Simulation summary

samarium nitride [Fm$\bar{3}$m] | r²SCAN | mass density 8.46 g cm⁻³ | energy above the convex hull of competing phases -289 meV per atom; vs measured: density 8.495 g/cm³ (NaCl type)
amorphous Ge$_{0.26}$As$_{0.17}$Sb$_{0.13}$Se$_{0.44}$ | r2SCAN+rVV10 (remark: a learned potential made the glass) | ρ 4.80 g cm⁻³